Calculated properties

r²SCAN gives BaOs2AsP (space group P4/mmm) a total magnetic moment of 0.00 μB/formula unit.
r2SCAN+rVV10 predicts that TlInS₂-III has a total magnetic moment of 0.00 μB/formula unit.
r²SCAN predicts that monoclinic NaScW₂O₈ (space group #15) has a total magnetic moment of 0.00 μB/formula unit.
HSEsol predicts that orthorhombic CdAsP (space group #24) has a total magnetic moment of 0.00 μB/formula unit.
GGA-PBE predicts that BaSrRu2O6 (space group Amm2) (remark: another spin order may be lower) has a total magnetic moment of 1.21 μB/formula unit.
r²SCAN gives Ba2CaI6 (space group P21/c) a total magnetic moment of 0.00 μB/formula unit.
r2SCAN+U gives trigonal Cu₂Co₃O₅ (space group #164) a total magnetic moment of 0.00 μB/formula unit.
HSE06 gives tetragonal LiSrInP₂ (space group #119) a total magnetic moment of 0.00 μB/formula unit.
HSE06 gives MgZnGe2P4 (space group I-4) a total magnetic moment of 0.00 μB/formula unit.
r²SCAN gives orthorhombic TaCo₅ (space group #65) a total magnetic moment of 6.43 μB/formula unit.
r²SCAN predicts that LaMnSn2 (space group P4/nmm) has a total magnetic moment of 0.00 μB/formula unit.
HSE06 predicts that NdCuSn3 (space group I4mm) (remark: not the ground state) has a total magnetic moment of 3.24 μB/formula unit.
r2SCAN+U predicts that monoclinic NiCo₂(PO₄)₂ (space group #12) has a total magnetic moment of 0.00 μB/formula unit.
r2SCAN+U predicts that monoclinic CoO₂ (space group #12) has a total magnetic moment of 0.00 μB/formula unit.
r²SCAN predicts that trigonal Rb₂Ni₂Si₂O₇ (space group #162) has a total magnetic moment of 0.00 μB/formula unit.
GGA-PBEsol gives triclinic CuFeRh₂F₁₂ (space group #2) (remark: another spin order may be lower) a total magnetic moment of 7.00 μB/formula unit.
r2SCAN+rVV10 predicts that hexagonal YMoSbO₇ (space group #186) has a total magnetic moment of 0.00 μB/formula unit.
r2SCAN+U predicts that monoclinic LiSr₂PuO₆ (space group #14) has a total magnetic moment of 0.00 μB/formula unit.
PBE+D3 predicts that monoclinic ZrIBr (space group #11) has a total magnetic moment of 0.00 μB/formula unit.
r²SCAN predicts that ZnBe31O32 (space group P-43m) has a total magnetic moment of 0.00 μB/formula unit.
r²SCAN predicts that Rb3AuO (space group Cmcm) has a total magnetic moment of 0.00 μB/formula unit.
GGA-PBEsol predicts that tetragonal LaSbS (space group #139) has a total magnetic moment of 0.00 μB/formula unit.
r²SCAN gives orthorhombic CsBaBiF₆ (space group #63) a total magnetic moment of 0.00 μB/formula unit.
r2SCAN+U gives hexagonal CsCrF₄ (space group #189) a total magnetic moment of 0.00 μB/formula unit.